monoclinic NiHf2S4 in Cm
functional: HSE06+SOC
equilibrium electron-hole pair density of the undoped crystal at 600 K: 2.5e+16 per cm³
equilibrium electron-hole pair density of the undoped crystal at 900 K: 8.9e+17 per cm³

monoclinic gold(I) fluoride in P21/m
functional: HSE06+SOC
equilibrium electron-hole pair density of the undoped crystal at 300 K: 3.6e+17 per cm³
equilibrium electron-hole pair density of the undoped crystal at 600 K: 9.4e+18 per cm³
equilibrium electron-hole pair density of the undoped crystal at 900 K: 3.7e+19 per cm³